Sc12Fe6Al (Im-3) | r2SCAN meta-GGA | total magnetic moment per atom 0.4 μB/atom
TiCr3La3BaO12 (#47) | r²SCAN+U | total magnetic moment per atom 0.0 μB/atom
AuLi3S2 (#72) | HSE06 hybrid DFT | total magnetic moment per atom 0.0 μB/atom
LaCmBr3Cl3 (#174), +1.5% uniaxial deformation along [11-20] | r²SCAN50 | total magnetic moment per atom 0.9 μB/atom
Zn3ZrSc, film with its surfaces parallel to the (010) planes, slab thickness of about 13 Å, indexed in the ordered cell, Sc atoms nearest the surface replaced with Er | WC | total magnetic moment per atom 0.5 μB/atom
Ce2PBr2 (#164) | r²SCAN+rVV10 | total magnetic moment per atom 0.4 μB/atom
Zn12Cu3Y2Si2 (#166) | r2SCAN meta-GGA | total magnetic moment per atom 0.0 μB/atom
Cr5Ge (#129) | r2SCAN meta-GGA | total magnetic moment per atom 0.3 μB/atom
CeAgK2Br6 (#14) | r²SCAN+U | total magnetic moment per atom 0.1 μB/atom
MnGe (#191), (10-11) slab, 10.8 Å thick layer | HSE06 hybrid DFT | total magnetic moment per atom 1.7 μB/atom
CuMnCaGe2 (#119) | r2SCAN meta-GGA | total magnetic moment per atom 0.0 μB/atom
HgAg2GeS4 (#121) | HSE06 hybrid DFT | total magnetic moment per atom 0.0 μB/atom
Mn2AgTlBr6 (#15) | r²SCAN+U+rVV10 | total magnetic moment per atom 0.0 μB/atom
As4SeS2 (Pnma) | r²SCAN+rVV10 | total magnetic moment per atom 0.0 μB/atom
Ruddlesden–Popper Sn2Ba3O7 | r²SCANh | total magnetic moment per atom 0.0 μB/atom
Mn4B2S6O25 (P-3) | r²SCAN+U | total magnetic moment per atom 0.0 μB/atom
Tl2Y5B8 (#166) | r²SCAN+rVV10 | total magnetic moment per atom 0.0 μB/atom
Ge2Nb7N6 (#187) | r2SCAN meta-GGA | total magnetic moment per atom 0.0 μB/atom
Al4Co5Ge (#123), +1% uniaxial deformation along [001] | BEEF-vdW | total magnetic moment per atom 0.1 μB/atom
Ni9Mg2Ca (#166) | r2SCAN meta-GGA | total magnetic moment per atom 0.3 μB/atom
CoSr2Se4 (#62) | r2SCAN meta-GGA | total magnetic moment per atom 0.0 μB/atom
Zn4TaHf (#216) | r2SCAN meta-GGA | total magnetic moment per atom 0.0 μB/atom
CoNaKO3 (#15) | r²SCAN+U | total magnetic moment per atom 0.0 μB/atom
UCr3Na4O14 (#2) | r²SCAN+rVV10 | total magnetic moment per atom 0.0 μB/atom
Co3Ir (Immm) | r2SCAN meta-GGA | total magnetic moment per atom 1.7 μB/atom
Cu4Ba2Te4O11Cl4 (#2) | r²SCAN+U | total magnetic moment per atom 0.0 μB/atom
Pt2Co3Al (#10) | r2SCAN meta-GGA (remark: doubtful: the cell isn't fully relaxed) | total magnetic moment per atom 1.0 μB/atom
MnFeO3H (#2) | r²SCAN+U+rVV10 | total magnetic moment per atom 0.0 μB/atom
AlNiLa3 (#136) | r2SCAN meta-GGA | total magnetic moment per atom 0.2 μB/atom
V2NaRb3Br9 (#12) | r²SCAN+U+rVV10 | total magnetic moment per atom 0.0 μB/atom
KBaLaTi2ReO9 (P4mm) | r²SCAN+U | total magnetic moment per atom 0.0 μB/atom
Ni2GdP2 (#139), -0.8% uniaxial deformation along [100] | r2SCAN meta-GGA | total magnetic moment per atom 1.4 μB/atom